DFT results

| formula | space group | functional | result |
|---|---|---|---|
| MnPdPtNi | Pmmm | MACE-MPA-0 (machine-learned potential) | volume of the unit cell 56.14 Å³; number of atoms in the cell 4 |
| Mg$_2$HgZnS$_4$ | I$\bar{4}$2m | HSE06 | unit cell volume 362.7 Å³; number of formula units Z 2 |
| BCT-ZnO | - | MS-B86bl | unit cell volume 102.7 Å³; number of atoms in the cell 8 |
| BeAl2Se4 | Fd-3m | PBEsol | cell volume V (56 atoms) 1080 Å³; volume per atom 19.29 Å³ |
| SrGaTaSe$_5$ | C2/c | PBEsol | unit-cell volume (Z = 4) 831.3 Å³ |
| Lu$_3$Zr$_2$N$_2$ | P$\bar{3}$m1 | r2SCAN | unit cell volume 129.8 Å³; number of formula units Z 1 |
| ordered Ta$_{0.5}$Nb$_{0.5}$P | Imm2 | PBE | cell volume V (8 atoms) 127.9 Å³; volume per atom 15.98 Å³ |
| Hf4FeCu3 | Pmmm | MACE-MPA-0 (machine-learned potential) | unit cell volume 132.1 Å³; number of atoms in the cell 8 |
| SnGe$_4$Te$_5$ | C2/m | SevenNet-l3i5 (machine-learned potential) | cell volume 566.4 Å³; number of formula units Z 2 |
| BiTaS$_4$ | P2/m | r2SCAN+D3(BJ) | conventional cell volume 140.4 Å³; number of atoms in the cell 6 |
| ordered PbS$_{0.75}$Se$_{0.25}$ | Cmmm | PBE | cell volume V (16 atoms) 443.5 Å³; volume per atom 27.72 Å³ |
| Sr$_3$Sc$_4$O$_9$ | R3 | r2SCAN | volume of the conventional unit cell (hexagonal axes) 657.6 Å³; number of atoms in the cell 48 |
| cinnabar-type HgSe | - | SevenNet-l3i5+D3(BJ) (machine-learned potential) | unit cell volume 156.8 Å³; number of atoms in the cell 6; volume per atom 26.13 Å³ |
| cubic BaTiO3 | Pm-3m | LDA | volume of the conventional unit cell (5 atoms) 61.24 Å³ |
| Ba$_2$Si | Fm$\bar{3}$m | r2SCAN | unit-cell volume 516.3 Å³; number of atoms in the cell 12 |
| 4H-SnS2 | P63mc | r2SCAN+rVV10 | cell volume V 138.6 Å³; number of formula units Z 2 |
| Y$_6$MoO$_{12}$ | R$\bar{3}$ | r2SCAN | cell volume (hexagonal axes, 57 atoms) 767.8 Å³; volume per atom 13.47 Å³ |
| Ca$_5$Cu$_3$ | I4/mcm | r2SCAN | unit-cell volume (Z = 4) 863.0 Å³; volume per atom 26.97 Å³ |
| ScBiO4 | P2/c | PET-OMat-S+D3(BJ) (machine-learned potential) | unit cell volume (12 atoms) 154.7 Å³ |
| InSnIBr2 | C2/m | PBEsol | conventional cell volume (Z = 4) 729.9 Å³ |
| Dy$_2$Co$_{12}$P$_7$ | P$\bar{6}$ | r2SCAN | unit-cell volume 248.6 Å³; number of formula units Z 1; volume per atom 11.84 Å³ |
| V$_2$Re$_7$ | P$\bar{3}$m1 | r2SCAN | unit cell volume (Z = 1) 129.7 Å³ |
| AgCu$_2$SbTe$_4$ | I$\bar{4}$2m | r2SCAN | unit-cell volume (16 atoms) 472.8 Å³ |
| KRb3NiHgO4 | Amm2 | PBE | unit-cell volume (Z = 2) 479.0 Å³ |